Simulation summary

* TiCoBi (F-43m): PET-OMat-S+D3(BJ) (machine-learned potential) min. optical phonon freq. at Γ (imag. as negative) 214.6 cm⁻¹, directionally averaged lattice thermal conductivity κL at 300 K 31.94 W/m-K, orientation-averaged phonon thermal conductivity at 300 K for isotopically pure material 32.69 W/m-K
* CsW2O6 (Fd-3m): r2SCAN+rVV10 volumetric mass density 7.25 g/cm³, energy above the lowest-energy combination of other phases 27 meV/atom, atomisation energy per atom 6.23 eV atom⁻¹, DOS at the Fermi level 0.50 per eV per atom
* Mn3GeC (I4/mcm): r2SCAN meta-GGA volumetric mass density 7.12 g/cm³, energy above the lowest-energy combination of other phases 24 meV/atom, atomisation energy per atom 4.35 eV atom⁻¹, DOS at the Fermi level 0.31 per eV per atom
* NaCl-type SrTe, +0.8% biaxial strain in the (001) plane: LDA (VWN) harmonic average of the effective mass of holes over crystal directions 0.326 m_e
* K2CuFe(CN)6 (P-1): r2SCAN meta-GGA (remark: the magnetic order is undecided) maximum atomic magnetic moment μ_max 0.70 μB, μ_0M_s 0.05 T, magnetic energy difference ΔE = E_other − EFM (lowest-energy other order) 0.0 meV per magnetic atom
* TaMoSe4 (C2/m), isolated sheet, 2 layers: PBE+D3(BJ) cleaving energy 0.62 J m-2
* KOCN (Ima2): r2SCAN+rVV10 (remark: without LO-TO splitting) highest-frequency Γ mode without LO–TO splitting 2212 cm⁻¹
* Mn2ZnH (I-4m2): r2SCAN meta-GGA volumetric mass density 6.43 g/cm³, energy above the lowest-energy combination of other phases 1 meV/atom, atomisation energy per atom 2.65 eV atom⁻¹, DOS at the Fermi level 0.31 per eV per atom